r²SCAN gives orthorhombic VCrMgS4 (space group Imma, No. 74) a total magnetic moment of 5.00 μB/formula unit. r²SCAN gives cubic WNiPb2O6 (space group Fm-3m, No. 225) (remark: other calculations of this phase find no net moment) a net moment of 2.0 μB/formula unit. r2SCAN+rVV10 predicts that ThZn4 (space group I4/mmm) has a magnetic moment of 0.00 μB per formula unit. HSEsol predicts that tetragonal In3CuPd2Ti3Li2 (space group I-4m2, No. 119) has a net moment of 0.00 μB/formula unit. r²SCAN predicts that cubic TlAuBa2 (space group Fm-3m, No. 225) has a magnetic moment of 0.00 μB per formula unit. revPBE predicts that trigonal Co3CdO4 (space group P3m1, No. 156) (remark: another spin order may be lower) has a total spin moment of 9.00 μB/formula unit. LDA gives HfTiVSe6 (space group P3m1) (remark: another spin order may be lower) a total magnetic moment of 1.04 μB per formula unit. r²SCAN predicts that WNi3Pt12 (space group P4/mmm) has a total magnetic moment of 0.00 μB/formula unit. r2SCAN+U predicts that tetragonal TiCrO4 (space group I41/a, No. 88) has a net moment of 2.00 μB per formula unit. optB86b-vdW gives tetragonal ZnCoBa2S4 (space group P4/mmm, No. 123) (remark: doubtful; another spin order may be lower) a total magnetic moment of 1.50 μB/formula unit. r2SCAN+rVV10 predicts that Tl2PbSnS4 (space group Cc) has a net moment of 0.00 μB/formula unit. r²SCAN gives trigonal Ni3Fe2Ge (space group P-3m1, No. 164) (remark: doubtful: the cells may differ in a second way, such as a distortion that only some of them made, so their differences needn't come from the stated change; another spin order may be lower) a total magnetic moment of 7.21 μB/formula unit. r²SCAN gives orthorhombic SrBC2Cl (space group Ama2, No. 40) a total magnetic moment per formula unit of 0.00 μB. r2SCAN+rVV10 predicts that tetragonal AlInMgTe4 (space group I-4, No. 82) has a total magnetic moment per formula unit of 0.00 μB. r²SCAN predicts that tetragonal Ga2FeLaO6 (space group I-42m, No. 121) (remark: another spin order may be lower) has a net moment per formula unit of 5.0 μB. r²SCAN predicts that orthorhombic Co6TiTa (space group Pmm2, No. 25) (remark: doubtful; another spin order may be lower) has a magnetic moment of 7.04 μB per formula unit. PBE gives orthorhombic Hg3Cs2Se4 (space group Ibam, No. 72) a magnetic moment of 0.00 μB per formula unit. r2SCAN+rVV10 gives ZrSnSe3 (space group R-3) a net moment of 0.00 μB per formula unit. r²SCAN gives trigonal Zr6K2C3O6 (space group P-31m, No. 162) a total spin moment of 0.00 μB/formula unit. r2SCAN+rVV10 predicts that monoclinic SnCrS2 (space group P21/m, No. 11) has a total spin moment of 0.00 μB per formula unit. r2SCAN+U predicts that monoclinic Co6CuO7 (space group C2/m, No. 12) has a net moment of 0.00 μB/formula unit. PBE predicts that orthorhombic Ti3VO8 (space group C222, No. 21) has a net moment of 0.99 μB per formula unit. r²SCAN gives CuCd2GaTe4 (space group I-42m) a net magnetic moment of 0.00 μB per formula unit. r²SCAN predicts that tetragonal CoYN2 (space group P4/mmm, No. 123) (remark: the magnetic order is undecided) has a net moment per formula unit of 0.00 μB. r²SCAN predicts that rhombohedral Ru3Ge2 (space group R-3m, No. 166) has a net moment of 0.00 μB per formula unit. r²SCAN gives tetragonal Cu4Ta (space group I4/m, No. 87) a total magnetic moment of 0.00 μB/formula unit. vdW-DF predicts that C14H14NiO16 (space group P-1) (remark: another spin order may be lower) has a total magnetic moment per formula unit of 2.00 μB. r²SCAN gives orthorhombic InLuCa2Se4 (space group Cmmm, No. 65) a magnetic moment of 0.00 μB/formula unit. r²SCAN gives monoclinic Nb3YO6 (space group C2/m, No. 12) a total magnetic moment of 0.00 μB/formula unit. PBE gives rhombohedral Ni2OS (space group R-3m, No. 166) a magnetic moment per formula unit of 0.00 μB. PBEsol predicts that BaGa2O4 (space group I-4) has a net magnetic moment of 0.00 μB per formula unit. LDA+U gives rocksalt NpS (remark: another spin order may be lower) a net moment of 4.31 μB/formula unit.